Calculated properties

Calculations on Mn2TiS4 (Cm, no. 8) with r2SCAN meta-GGA yield a minimum titanium–sulfur bond distance d_min of 2.37 Å and a minimum manganese–sulfur bond distance d_min of 2.44 Å. Calculations on Ag3FeBr6 (P21) with r2SCAN+U+rVV10 yield a minimum iron–bromine bond distance d_min of 2.34 Å and a minimum silver–bromine bond distance d_min of 2.64 Å. With r2SCAN+rVV10, we obtain for C7H8O3 (P21/c, no. 14) a minimum hydrogen–oxygen bond distance d_min of 1.01 Å, a minimum carbon–hydrogen bond distance d_min of 1.08 Å and a minimum carbon–oxygen bond distance d_min of 1.23 Å. With r2SCAN meta-GGA, we obtain for Ta4Ru (I4/m, no. 87) a minimum tantalum–ruthenium bond distance d_min of 2.77 Å.